Calculated properties

When orthorhombic Hg3TeCl4 [Pbca, orthorhombic] is calculated with r2SCAN+rVV10, the zz component of the Te electric-field-gradient tensor in its principal axis system is -18.0 ×10²¹ V/m² and the asymmetry parameter of the electric field gradient at Te is 0.53.
When orthorhombic Au3Ba2Ge [Pmm2, orthorhombic] is calculated with r2SCAN (remark: metallic, and in good metals electrons carry most of the heat), the B/G ratio is 2.79, the longitudinal speed of sound is 2.85 km/s, the shear-wave speed cs is 1.40 km/s, the average sound velocity is 1.58 km/s, the Debye temperature TD is 154 K and the minimum phonon thermal conductivity is 0.34 W m⁻¹ K⁻¹.
We ran r2SCAN on YMgZn17 [R3m] and found that its interband ε2 at 0.5 eV is 170, its interband ε2 at 0.75 eV is 105, its interband ε2 at 1 eV is 61, its interband ε2 at 1.25 eV is 43, its interband ε2 at 1.5 eV is 39 and its interband ε2 at 2 eV is 36.
When Cu2ZnSi [R3m] is calculated with r2SCAN, the D(EF) is 0.23 per eV per atom.
We ran r2SCAN on open-framework Si (Si24) (temp. 300 K) and found that its phonon frequency below which 50% of the heat is carried is 85 cm^-1 and its phonon frequency below which 90% of the heat is carried is 199 cm^-1.
We ran HSE06 + SOC on trigonal Al2MgSi2 [P-3m1, trigonal] and found that its thermopower S (undoped, a direction, 300 K) is -35 uV/K, its thermopower S (undoped, a direction, 600 K) is -56 uV/K, its thermopower S (undoped, a direction, 900 K) is -69 uV/K, its thermoelectric power of the undoped crystal parallel to the c axis at 300 K is 4 uV/K, its thermoelectric power of the undoped crystal parallel to the c axis at 600 K is 9 uV/K and its thermoelectric power of the undoped crystal parallel to the c axis at 900 K is 8 uV/K.
When orthorhombic BiSc5Sb4 [Immm, orthorhombic] is calculated with r2SCAN+rVV10, the N(EF) with SOC is 0.15 per eV per atom.
When orthorhombic Ga8Mg3Sr3 [Immm, orthorhombic] is calculated with r2SCAN, the free-carrier plasma frequency is 3.80 eV, the rms Fermi velocity ⟨v_F²⟩^(1/2) is 6.80 ×10⁵ m/s, the ρ0 × λ is 24.6 ×10⁻¹⁶ Ω m², the lowest free-carrier plasma energy is 2.87 eV, the maximum plasma frequency is 4.48 eV and the resistivity scaling figure of merit ρλ for the best axis is 19.6 ×10⁻¹⁶ Ω m².
When monoclinic MnCaF6 [C2/m, monoclinic] is calculated with r2SCAN, the directional harmonic mean hole mass ⟨1/mh*⟩⁻¹ is 5.697 m_0, the largest on-site spin moment is 2.766 μ_B and the structural energy difference relative to the R-3 form is 5.55 meV atom⁻¹.
When monoclinic SnSc6GeSe4 [C2/m, monoclinic] (lattice parameters set to Sc6SnGeS4 values) is calculated with r2SCAN, the DOS within ~0.4 eV of EF is 0.424 states/eV per atom.
We ran r2SCAN on tetragonal Al3Pd4MgSr2 [P-4m2, tetragonal] and found that its free-carrier plasma frequency is 4.88 eV, its rms Fermi velocity ⟨v_F²⟩^(1/2) is 6.58 ×10⁵ m/s, its ρ0 × λ is 14.2 ×10⁻¹⁶ Ω m², its lowest free-carrier plasma energy is 4.10 eV, its maximum plasma frequency is 5.23 eV and its resistivity scaling figure of merit ρλ for the best axis is 11.9 ×10⁻¹⁶ Ω m².
When rhombohedral MnCuTeSe [R3m, rhombohedral] is calculated with r2SCAN + SOC, the Cu orbital magnetic moment (spin quantization axis along b) is 0.006 μ_B.